DFT results

Fr3KCd2F9 (P-3m1) | HSE06 hybrid DFT | calculated gap of one spin: 6.68 eV
AgMn3(BO3)4 (R32) | HSE06 hybrid DFT | calculated gap of one spin: 3.63 eV
RbMnZrSe3 (Cmcm) | HSE06 hybrid DFT | calculated gap of one spin: 1.63 eV
Na3Cd2PtO6 (C2/m) | HSE06 hybrid DFT | calculated gap of one spin: 3.77 eV
Cr2AlSi3 (P4mm) | HSE06 hybrid DFT | calculated gap of one spin: 1.47 eV
Sr3Mn2ScO9 (P-3m1) | HSE06 hybrid DFT | calculated gap of one spin: 3.18 eV
Cs2NaNiBr6 (P-3m1) | HSE06 hybrid DFT | calculated gap of one spin: 3.20 eV
Ac2CuNiO6 (Fm-3m) | HSE06 hybrid DFT | calculated gap of one spin: 3.67 eV
Mn3O5F (P2/m) | HSE06 hybrid DFT | calculated gap of one spin: 3.50 eV
Mn6VO12 (R-3) | HSE06 hybrid DFT | calculated gap of one spin: 3.68 eV
K5Cd3F12 (P-62m) | HSE06 hybrid DFT | calculated gap of one spin: 6.80 eV
MnCo3Sb12 (R-3) | HSE06 hybrid DFT | calculated gap of one spin: 0.62 eV
BaSrRhO4 (I4mm) | HSE06 hybrid DFT | calculated gap of one spin: 0.82 eV
Sr5Ca3MnFe7O24 (Cm) | HSE06 hybrid DFT | calculated gap of one spin: 1.89 eV
MnCr2IrO8 (Cmmm) | HSE06 hybrid DFT | calculated gap of one spin: 3.03 eV
KSrMn2Br8 (P-3) | HSE06 hybrid DFT | calculated gap of one spin: 5.68 eV